Simulation summary

* Al1 Bi2 Ni1 O6 (R3): r²SCAN+U effective mass of holes in the a–b plane 7.5 mₑ, hole effective mass along the c axis 1.8 mₑ
* As2 Cd1 La1 Li1 (P3m1): r²SCAN mean atomic volume 24.1 Å3/atom
* filled skutterudite ThPt4Ge12: r²SCAN Drude plasma energy ħΩ_p 3.42 eV, Fermi-surface rms average of v_F 4.49 ×10⁵ m/s, interconnect figure of merit ρλ 21.8 ×10⁻¹⁶ Ω m²
* VNi2 on top of AlGaN2(000-1): r²SCAN interfacial energy per unit area (γ_int) 1.27 J m-2
* Al3 Ba1 Si1 (I4mm): r²SCAN zz component of the Ba electric-field-gradient tensor in its principal axis system 3.24 ×10²¹ V/m², (V_xx − V_yy)/V_zz at the Ba site 0.00, magnitude of e²qQ/h at the Ba site 18.5 MHz, frequency of the uppermost Ba NQR line 9.25 MHz, zz component of the Si electric-field-gradient tensor in its principal axis system 0.48 ×10²¹ V/m², (V_xx − V_yy)/V_zz at the Si site 0.00
* Ge4 S1 Se3 (P-1), tantalum substitutional on germanium, crystallographic site 2i, (x, y, z) = (0.24, 0.62, 0.62): r²SCAN+rVV10 with HSE06 band edges ZPL of the conduction-band-to-defect transition (initial charge state +1) 0.80 eV, Franck–Condon relaxation energy on electron trapping by the +1 charge state 0.52 eV, mean phonon energy E_ph for capture of an electron by the +1 charge state 7 meV, lower-bound estimate of the Huang–Rhys parameter S for electron trapping in charge state +1 70.5, classical electron capture barrier ΔE_b (initial charge +1) 0.04 eV
* Cs3Tb2DyS6 (C2/m), Ba on Cs's site, site 4g at 0 0.33 0, in the growth that favours it most: r²SCAN+rVV10 with HSE06 band edges formation energy in the +1 charge state with the Fermi level at the valence band maximum -1.96 eV, formation energy in the 0 charge state with the Fermi level at the valence band maximum 0.99 eV
* Au3 Sb4 Tm3 (I-43d), (1 1 0)-oriented surface: r²SCAN surface energy per unit area 0.95 J m-2
* F6 Na2 Pb1 Sn1 (R3): r²SCAN mean atomic volume 15.9 Å3/atom
* F6 Fe1 Ga1 In1 (C2): r²SCAN+U magnetic polarization J 0.32 T
* Ga2 Se2 Zn1 (R-3m): HSE06 (remark: doubtful: it relaxed to a cell whose proportions differ from the given one's by over 8%) calculated minimum direct energy gap 1.874 eV, hole effective mass (harmonic mean over directions) 0.659 mₑ
* Mo3 Nb4 Re1 (Pmmm): r²SCAN Nb–Mo nearest-neighbor distance 2.77 angstrom, Nb–Re nearest-neighbor distance 2.77 angstrom